| Compound | Space group | Theory | N_v*K* (electrons, HSE06) | HSE06 electron effective mass along the lightest direction [mₑ] | HSE06 electron effective mass along the heaviest direction [mₑ] | Minimum vertical separation between the two lowest conduction bands near the CBM (HSE06) [eV] | Assured N_v*K* for electrons (HSE06) | Assured HSE06 electron DOS effective mass [mₑ] |
|---|---|---|---|---|---|---|---|---|
| Ag2InGaTe4 | #82 | hybrid DFT (HSE06) | 0.9 | 0.09 | 0.09 | 1.54 | 0.9 | 0.09 |